Simulation summary

The O 1s core level of ZnWO4 (space group P2/c) was studied in DFT-HSE06, where its binding energy with respect to the top of the valence band equals 526.74 eV. Se 3d5/2 in 2H-WSe₂ was studied in DFT-HSE06, where its binding energy with respect to the top of the valence band equals 53.52 eV. Within DFT-HSE06, the Cu 2p3/2 core level of SrCu3Sn4O12 (space group Im-3) is found to have a binding energy with respect to the top of the valence band of 929.61 eV. Within DFT-r2SCAN, Se 3d in wurtzite MgSe (reference: 2H-NbSe2, in space group 194) is found to have a binding energy with respect to the top of the valence band of 52.64 eV, a XPS binding energy shift of -0.46 eV, an initial-state component of the XPS chemical shift of -1.80 eV and a BE shift due to core-hole screening of 1.34 eV. Ba 3d in Ba4 O9 Ta2 (space group #176) (reference: barium, in space group 229) was studied in DFT-r2SCAN, where its binding energy with respect to the top of the valence band equals 778.13 eV, its XPS binding energy shift equals -2.37 eV, its initial-state component of the XPS chemical shift equals -4.35 eV and its BE shift due to core-hole screening equals 1.97 eV. Within DFT-HSE06, the O 1s core level of Mg4Nb2O9 (space group P-3c1) is found to have a binding energy with respect to the top of the valence band of 526.43 eV. Within DFT-r2SCAN, Cs 3d in Cs2 I6 O18 Zr1 (space group #148) (reference: caesium, in space group 229) is found to have a binding energy with respect to the top of the valence band of 722.08 eV, a XPS binding energy shift of -4.52 eV, an initial-state component of the XPS chemical shift of -5.91 eV and a BE shift due to core-hole screening of 1.39 eV. Li 1s in ordered LiTa₀.₅Nb₀.₅O₃ (space group #146) (reference: lithium, in space group 229) was studied in DFT-r2SCAN, where its binding energy with respect to the top of the valence band equals 52.46 eV, its XPS binding energy shift equals -2.24 eV, its initial-state component of the XPS chemical shift equals -4.51 eV and its BE shift due to core-hole screening equals 2.26 eV. In 3d in ordered In₁.₇₅Ga₀.₂₅O₃ (space group #15) (reference: indium, in space group 139) was studied in DFT-r2SCAN, where its binding energy with respect to the top of the valence band equals 442.45 eV, its XPS binding energy shift equals -1.45 eV, its initial-state component of the XPS chemical shift equals -3.14 eV and its BE shift due to core-hole screening equals 1.69 eV. Within DFT-HSE06, Te 3d5/2 in γ-TeO₂ is found to have a binding energy with respect to the top of the valence band of 570.94 eV. Within DFT-HSE06, the Ta 4f7/2 core level of Ca3TaN3 (space group Cmcm) is found to have a binding energy with respect to the top of the valence band of 22.30 eV. Within DFT-HSE06, Ba 3d5/2 in Ba1 Lu2 O4 (space group #62) is found to have a binding energy with respect to the top of the valence band of 773.13 eV. Sn 3d5/2 in ordered Sn₀.₁₂₅Ge₀.₈₇₅Te (space group #160) was studied in DFT-HSE06, where its binding energy with respect to the top of the valence band equals 483.02 eV. Within DFT-r2SCAN, Ta 4f in Bi1 O19 Ta7 (space group #188) (reference: tantalum, in space group 229) is found to have a binding energy with respect to the top of the valence band of 23.65 eV, a XPS binding energy shift of 2.05 eV, an initial-state component of the XPS chemical shift of 0.40 eV and a BE shift due to core-hole screening of 1.65 eV. The Bi 4f core level of Bi4Si3O12 (space group I-43d) (reference: bismuth, in space group 166) was studied in DFT-r2SCAN, where its binding energy with respect to the top of the valence band equals 157.41 eV, its XPS binding energy shift equals 0.41 eV, its initial-state component of the XPS chemical shift equals -1.23 eV and its BE shift due to core-hole screening equals 1.64 eV. Within DFT-r2SCAN, Sb 3d in Fe1 Sb1 Se1 (space group #14) (reference: antimony, in space group 166) is found to have a binding energy with respect to the top of the valence band of 527.57 eV, a XPS binding energy shift of -0.63 eV, an initial-state component of the XPS chemical shift of -0.83 eV and a BE shift due to core-hole screening of 0.20 eV.